According to optB88-vdW, Au2ZnGa2 [P-3m1] has a density of states N(E) averaged over approximately EF ± 0.2 eV of 0.278 states/eV per atom. According to r2SCAN, Sr2Pt4BiSb3 [P-4m2] has an unscreened Drude plasma energy of 3.95 eV, a minimum unscreened plasma energy over polarizations of 2.82 eV, a lowest-energy plasmon of 13.36 eV, a plasmonic figure of merit −ε′/ε″ at 633 nm of 0.28, a fraction of incident sunlight absorbed by an opaque specimen of 42 % and a luminous transmittance T_lum for a 10 nm thin film of 38 %. According to r²SCAN+U, K3Cu2MnCl9 [P-3m1] has a theoretical band gap of the insulating spin channel of 3.86 eV. According to r2SCAN, gold titanium nitride (AuTi4N3) [No. 194] has a width of the hyperbolic frequency range of 0.00 eV and an average interband ε₂ between 800 and 2500 nm of 57. According to r2SCAN, the (110) surface of LaIrSi [P213] (ending in La over LaIrSi) has a half the trace of the surface stress tensor (tensile positive) of 0.8 N/m. At the r2SCAN level, bismuth indium oxide (BiInO3) [No. 33] (+1.2% biaxial strain in the (001) plane) shows a lowest zone-centre optic mode frequency (negative when imaginary) of 57.80 cm⁻¹, an ε∞ (isotropic average) of 5.481 and a directionally averaged long-wavelength refractive index of 2.341. At the r2SCAN level, HfTiRh2 [P4/mmm] (remark: metallic, and in good metals electrons carry most of the heat) shows a Pugh's ductility index (B/G) of 3.75, a longitudinal sound velocity of 4.88 km s⁻¹, a sound velocity vT (shear mode) of 2.17 km s⁻¹, a Debye sound velocity vD of 2.44 km s⁻¹, a ΘD of 290 K and a minimum lattice thermal conductivity of 0.81 W/mK. According to r²SCAN+rVV10, CaLaAgTeSe2 [No. 63] has a Vzz(Se) of 11.7 ×10²¹ V/m² and a Se-site field-gradient asymmetry parameter of 0.17. According to r²SCAN with HSE06 band edges, O-site N in aluminum vanadium oxide (AlVO4) [No. 2] (site 2i at 0.16 0.37 0.67) (remark: further charges may be stable) has a number of unpaired electrons per defect of charge +2 of 1, a number of unpaired electrons per defect of charge 0 of 1 and a number of unpaired electrons per defect of charge -1 of 0.00. According to r²SCAN with spin–orbit coupling, electrons in LaBO3 [No. 62] (remark: The electrons are so heavy that they may hop rather than move in bands, which the calculation assumes) has a thermoelectric power at 300 K and a carrier density of 1e+18 cm⁻³ of -808 uV/K, a thermoelectric power at 300 K and a carrier density of 1e+19 cm⁻³ of -610 uV/K, a thermoelectric power at 300 K and a carrier density of 1e+20 cm⁻³ of -412 uV/K and a thermoelectric power at 300 K and a carrier density of 1e+21 cm⁻³ of -212 uV/K. At the r²SCAN with spin–orbit coupling level, cesium potassium strontium chloride (Cs2KSr2Cl7) [No. 139] shows a valence-band spin splitting Δv of 0.00 meV, a k-linear spin-splitting coefficient of the valence band of 0.00 eV Å, a spin splitting ΔCB of 0.00 meV and a conduction band spin splitting parameter αc of 0.00 eV Å. At the r²SCAN+rVV10 level, strontium silver magnesium chloride (SrAg2MgCl6) [No. 146] shows an electron effective mass of 0.40 m_e.